First-principles data

Crystal	Space group	System	Functional	Remark	Result
Cu2CdSiTeSe3	No. 8	hole transport	r²SCAN+SOC	The undoped crystal's own electrons and holes change the coefficient by 10 μV/K or more up to 10¹⁸ per cm³ at 600 K and up to 10¹⁹ at 900 K, and the second set's often at heavier doping and lower temperature too. Those values, of which some even have their sign reversed, hang on the gap, and on giving electrons and holes the same relaxation time. r2SCAN usually makes a gap too narrow. HSE06 gives these bands a gap of 1.28 eV	Seebeck coefficient α for a doping density of 1e+18/cm³ at 300 K 469 μV/K; Seebeck coefficient α for a doping density of 1e+19/cm³ at 300 K 285 μV/K; Seebeck coefficient α for a doping density of 1e+20/cm³ at 300 K 151 μV/K; Seebeck coefficient α for a doping density of 1e+21/cm³ at 300 K 76 μV/K
FePd6	No. 12	-	DFT (r2SCAN)	-	compression modulus 185 GPa
La2Rh7	P63/mmc	-	DFT (r2SCAN)	-	average Bader volume of La 19.7 Å3; average Bader volume of Rh 17.3 Å3
Pu3Cl3F5	No. 189	-	r²SCAN+U	-	average Bader volume of Pu 20.6 Å3; average Bader volume of Cl 39.0 Å3; average Bader volume of F 15.9 Å3
HfPt2Ag	No. 123	-	DFT (r2SCAN)	-	L* 77; a* (CIELAB colour) -6; CIELAB yellow-blue coordinate b* 1; C* value in CIELAB color space 6
YRhBC	No. 129	-	DFT (r2SCAN)	-	EFG tensor eigenvalue Vzz for Y -1.34 ×10²¹ V/m²; Y quadrupolar asymmetry parameter ηQ 0.00; EFG tensor eigenvalue Vzz for Rh 6.07 ×10²¹ V/m²; Rh quadrupolar asymmetry parameter ηQ 0.00; EFG tensor eigenvalue Vzz for B -1.89 ×10²¹ V/m²; B quadrupolar asymmetry parameter ηQ 0.00
IrIn2(110)	No. 225	film 6.7 angstroms in thickness	PET-OMat-S (machine-learned potential)	-	surface formation energy 0.9 J/m2
Sc4RuInGa2	No. 166	neutral ruthenium vacancy, 32-atom host supercell	r²SCAN+rVV10+SOC	-	D(E) averaged from about 0.4 eV below to about 0.4 eV above EF 0.428 states/eV per atom
strontium yttrium ruthenate	No. 12	-	DFT (PBEsol)	-	D_calc 5.672 g/cm^3; ⟨dNN⟩ 2.086 Å; length of lattice vector a 9.885 Å; unit-cell parameter b 5.737 Å; unit-cell edge length c 5.809 Å; cell angle beta (conventional cell) 124.9 deg
CaRhSb2	No. 160	-	r²SCAN+rVV10	-	L* 72; a* (CIELAB colour) 2; CIELAB yellow-blue coordinate b* -6; C* value in CIELAB color space 6
ZnMnSnO4	No. 74	-	r²SCAN+U	-	electron DOS effective mass 0.27 m₀; CB effective density of states at 300 K 3.5e+18 cm^-3; E(next same-spin CB) − E(lowest CB) 2.60 eV; hole effective mass mh* 2.4 m₀; density-of-states mass md* for holes 6.0 m₀; effective density of states in the valence band at 300 K 3.7e+20 cm^-3
ZnFeF5	No. 2	-	r²SCAN+U	-	d ln M/d ln V -0.05; bulk modulus B 52.0 GPa
Hf5Al3N	No. 193	-	DFT (r2SCAN)	-	D_calc 10.3 g/cm^3
Sr3CuFe2O9	P-3m1	-	r²SCAN+U	-	NN Fe–O separation 1.85 Å; NN Cu–O separation 1.98 Å; NN Sr–O separation 2.71 Å
Rh2FeGa(331)	No. 225	-	DFT (r2SCAN)	-	surface formation energy 2.1 J/m2
Mo2RuB2	No. 58	-	DFT (r2SCAN)	-	average volume per atom 11 Å³/atom
La2Pd6P3	No. 189	-	DFT (r2SCAN)	-	unscreened Drude plasma frequency ħω_p 2.85 eV; lowest unscreened intraband plasma energy over electric-field directions 2.67 eV; lowest bulk plasmon energy 7.21 eV; solar absorptance αs (opaque) 46 %; visible light transmittance of a 10 nm film 24 %; spectral width of the hyperbolic regime 0.00 eV
wurtzite gallium(III) nitride	-	carbon-for-gallium substitution next to a magnesium-for-gallium substitution	hybrid DFT (HSE06)	-	transition level ε(0/+1) measured from the VBM 0.94 eV; transition level ε(0/+1) measured down from the CBM 2.26 eV
Ba2Te2SeS	No. 1	+1.2% (001) biaxial strain	hybrid DFT (HSE06)	-	computed Eg^dir 1.615 eV; energy difference ΔE with respect to the unstrained lattice 1.552 meV atom⁻¹; average in-plane normal stress (+ tensile, − compressive) 0.566 GPa
CdInPS	No. 160	oxygen-for-phosphorus substitution, growth conditions most conducive to defect formation	r²SCAN+rVV10 with HSE06 band edges	-	defect formation energy E^f for a mid-gap Fermi level 1.31 eV
BiInS2	No. 26	-	hybrid DFT (HSE06)	-	computed minimum direct band gap 0.82 eV
L12 titanium trialuminide	No. 221	-	DFT (r2SCAN)	-	absolute Raman efficiency of the dominant peak 0 ×10⁻⁹ per cm per sr; differential Raman cross section per unit volume summed over all lines 0 ×10⁻⁹ per cm per sr
Sr5Pd2In(110)	No. 140	terminated by half a layer of Sr4Pd2, with Pd beneath	DFT (r2SCAN)	-	mean in-plane tensile surface stress 0.2 N/m
NaScAs2O7	No. 5	-	DFT (r2SCAN)	-	effective mass mn* for electrons 4° away from [10−1] 0.46 m₀; effective mass mn* for electrons 17° away from [101] 0.58 m₀; electron effective mass along b 0.75 m₀